GdRuAsO (space group P4/nmm) / DFT (r2SCAN) / unit cell volume 133.5 Å³ / number of formula units Z 2
orthorhombic BaI2 (space group Pnma, orthorhombic) / MACE-MPA-0+D3(BJ) (machine-learned potential) / volume of the conventional unit cell (Z = 4) 499.3 Å³
ordered Zn0.75Cd0.25S (space group Amm2, orthorhombic) / Stillinger-Weber (force field) / unit cell volume (16 atoms) 375.0 Å³
cubic K3Sb (space group Fm-3m, cubic) / DFT-LDA / unit cell volume 553.4 Å³ / number of formula units Z 4
GeBi2Se2Te2 (space group I-4m2, tetragonal) / optB86b-vdW / cell volume 435.3 Å³ / number of atoms in the cell 14
HgReO4 (space group P21/c, monoclinic) / r2SCAN+rVV10 / cell volume V (Z = 4) 392.9 Å³
VNBr (space group Cmmm) / PET-OMat-S (machine-learned potential) / cell volume (Z = 4) 181.9 Å³
Ca3Ga3TaSi2O14 (space group P321, trigonal) / r2SCANh / cell volume (Z = 1) 281.8 Å³
NaTl3Se4 (space group P4/mcc) / r2SCAN+rVV10 / unit cell volume 430.6 Å³ / number of formula units Z 2
Cs2Hg3I8 (space group Cm) / DFT-LDA / unit cell volume 1065 Å³ / number of formula units Z 2
SbBO4 (space group Cmcm, orthorhombic) / DFT (r2SCAN) / conventional cell volume 239.0 Å³ / number of formula units Z 4
hcp Y / HSEsol / volume of the conventional unit cell 65.68 Å³ / number of atoms in the cell 2